DFT results

O₈P₂SrZr (P3̄m1, no. 164) by r2SCAN meta-GGA → number of 4d electrons per zirconium atom in filled states 1.7, occupied Zr 4d band center relative to the valence band maximum -4.40 eV, number of 3p electrons per phosphorus atom in filled states 1.0, occupied P 3p band center relative to the valence band maximum -4.97 eV, number of 2p electrons per oxygen atom in filled states 5.0, occupied O 2p band center relative to the valence band maximum -2.71 eV
AlCGaY₂ (P4/mmm, no. 123) by r2SCAN meta-GGA → distance between the nearest aluminum and carbon atoms 1.95 Å, distance between the nearest yttrium and carbon atoms 2.49 Å, distance between the nearest yttrium and gallium atoms 3.16 Å
Al₄As₂Se₃ (Cc, no. 9) by r2SCAN meta-GGA → theoretical density 3.76 g cm⁻³, E_compound − E_competing phases 2 meV per atom, cohesion energy 3.91 eV/atom
InNi₄Sc (Cmmm, no. 65) by HSE12s → computed Eg 0.00 eV
ScGe (001) on InSe (0001) (P6̄m2) by r2SCAN+rVV10 → minimum distance across the interface d_min 2.80 Å, potential step due to the interface dipole -0.56 eV
TiN/c-BN (110) Schottky contact by r2SCAN with HSE06 band edges (remark: this method failed its lab check) → Schottky barrier Φn 2.99 eV, Schottky barrier Φp 2.79 eV
Co₅Pd (C2/m, no. 12) by r2SCAN meta-GGA → μ_0M_s 1.62 T, spin polarisation P(EF) -67 %
Np₃O₁₂Rb₂Rh (P1̄, no. 2) by r2SCAN meta-GGA → NV (300 K) 1.4e+20 cm⁻³, ΔE to next VB (same spin) 0.03 eV, splitting between the highest spin-up and highest spin-down valence states 0.10 eV
Al2GeSe (I-42d), at 300 K by r2SCAN meta-GGA → 3rd-order/2nd-order force ratio in percent for thermal displacements with classical statistics 18, percentage contribution of four-phonon processes to the scattering of heat-carrying phonons 9, off-diagonal contribution to lattice thermal conductivity in percent 1
As₂InMgRb (C2/m, no. 12) by r2SCAN+rVV10 → V/N 30.4 Å³/atom
Ba₂GdO₄ (I4/mmm, no. 139) by HSE06 hybrid DFT → computed Eg 0.00 eV
AuLaSn (F4̄3m, no. 216) by r2SCAN meta-GGA → theoretical density 8.93 g cm⁻³, E_compound − E_competing phases -77 meV per atom, cohesion energy 4.49 eV/atom